DFT (r2SCAN) predicts that Sr5MgSe4S2 (C2/m, monoclinic) (remark: doubtful: the cell and its end members may not have kept one structure) has an energy of mixing ΔE_mix (reference states: Sr5MgS6 and Sr5MgSe6, both in space group C2/m) of 7.071 meV atom⁻¹.